Crystal; Space group; Method; Result
LiNaO6Ta2; R3; GGA-PBEsol; cell volume (hexagonal axes, 30 atoms) 341.2 Å³
CaCdMg2Se4; Cm; r²SCAN; "cell volume 464.9 Å³; number of atoms in the cell 16"
ordered InAs0.5P0.5; P-4m2; HSE; "cell volume 108.2 Å³; number of atoms in the cell 4; volume per atom 27.05 Å³"
BaCuGa; Pnma; r²SCAN; "cell volume 289.0 Å³; number of formula units Z 4"
AlLu2Ni; Fm-3m; r²SCAN; "cell volume 317.8 Å³; number of atoms in the cell 16"
ordered SnS1.5Se0.5; P3m1; rev-vdW-DF2; cell volume (6 atoms) 136.8 Å³
AlB3N2P2; Imm2; PET-OMat-S+D3(BJ) (machine-learned potential); "cell volume (16 atoms) 220.8 Å³; volume per atom 13.80 Å³"
C2PdRb2; P-3m1; r²SCAN; "cell volume (5 atoms) 132.6 Å³; volume per atom 26.51 Å³"
rock-salt BaO; Fm-3m; r2SCAN+rVV10; "cell volume 168.0 Å³; number of atoms in the cell 8; volume per atom 21.00 Å³"
FeNi2Pt; I-4m2; PET-OMat-S (machine-learned potential); "cell volume (8 atoms) 98.44 Å³; volume per atom 12.30 Å³"
AgSe2Zr; P-3m1; r2SCAN-L; "cell volume 87.62 Å³; number of atoms in the cell 4"
ordered Al0.5In0.5N; R-3m; GGA-PBEsol; cell volume (hexagonal axes, 12 atoms) 125.1 Å³
Al3BC3; P63/mmc; r²SCAN; cell volume (14 atoms) 158.5 Å³
B2Ir2Li; I4/mmm; r²SCAN; cell volume (10 atoms) 114.5 Å³
Hf4O2SnZn; P-6m2; SevenNet-l3i5 (machine-learned potential); "cell volume 132.8 Å³; number of formula units Z 1"
HMgNTi2; P3m1; r²SCAN; "cell volume 64.60 Å³; number of formula units Z 1"